Computed values

Q: What does r²SCAN give for monoclinic Rb₂₄La₇WSb₁₆O₄₈ (space group Cm, #8)?
A: The volume of the conventional unit cell is 4072 Å³ and the number of atoms in the cell is 192.

Task: estimate the PET-OMat-S+D3(BJ) (machine-learned potential) result for orthorhombic potassium scandium tin oxide (KScSn₂O₆) (space group Amm2, #38).
Answer: cell volume V 270.8 Å³ and number of atoms in the cell 20

Task: estimate the vdW-DF2 result for trigonal rubidium zirconium fluoride (Rb₂ZrF₆) (space group P-3m1, #164).
Answer: unit cell volume (Z = 1) 163.9 Å³ and volume per atom 18.21 Å³

Task: estimate the PBEsol result for orthorhombic Ti-Co-Ir-Al compound TiCoIrAl (space group Pmmm, #47).
Answer: unit cell volume (Z = 1) 52.64 Å³

Q: What does PBE give for Nd2Mn2SiS8 (space group Cmcm)?
A: The unit-cell volume is 1087 Å³ and the number of atoms in the cell is 52.

Q: What does PBEsol give for tetragonal Ti-Ni compound Ti₂Ni (space group I4/mcm, #140)?
A: The cell volume (Z = 4) is 172.3 Å³ and the volume per atom is 14.36 Å³.

Task: estimate the r²SCAN result for cubic calcium chromium oxide (Ca₆Cr₂O) (space group Fm-3m, #225) (remark: not the ground state).
Answer: volume of the conventional unit cell 1020 Å³ and number of atoms in the cell 36

Q: What does r²SCAN give for trigonal lithium manganese tin sulfide (LiMn₂SnS₆) (space group P-31m, #162)?
A: The cell volume V is 198.2 Å³ and the number of formula units Z is 1.

Task: estimate the r²SCAN result for orthorhombic zirconium aluminum silicide (ZrAlSi) (space group Cmcm, #63).
Answer: cell volume (12 atoms) 202.7 Å³

Q: What does AM05 give for wurtzite HgS?
A: The unit cell volume is 104.1 Å³ and the number of formula units Z is 2.

Q: What does revTPSS give for Cd2PbSSeTe (space group I4mm)?
A: The unit cell volume is 306.6 Å³ and the number of atoms in the cell is 12.

Task: estimate the r²SCAN result for monoclinic Ni₈Si₂Sb (space group C2/m, #12).
Answer: cell volume 255.2 Å³, number of formula units Z 2 and volume per atom 11.60 Å³

Task: estimate the PBE result for tetragonal hafnium oxide (HfO₂) (space group P4₂/nmc, #137).
Answer: volume of the conventional unit cell 68.02 Å³, number of atoms in the cell 6 and volume per atom 11.34 Å³

Q: What does vdW-DF3-opt1 give for tetragonal V-Pd-Cu compound VPd₂Cu (space group P4/mmm, #123)?
A: The unit cell volume (Z = 1) is 53.83 Å³.

Q: What does optB88-vdW give for rock-salt SrPo?
A: The volume of the unit cell (8 atoms) is 320.6 Å³.

Q: What does r²SCAN give for orthorhombic Mg-Fe-Ag compound MgFeAg₂ (space group Cmcm, #63)?
A: The cell volume (64 atoms) is 1048 Å³.